DFT results

crystal  symmetry  method  mean linear thermal expansion at 300 K in the full quasi-harmonic approximation by r2SCAN+U [10⁻⁶/K]  share of the positive part of the expansion at 300 K that modes with a negative Grüneisen parameter cancel, by r2SCAN+U [%]
SrBi₃Fe₃TiO₁₂  R3, no. 146  r²SCAN+U  8.9  3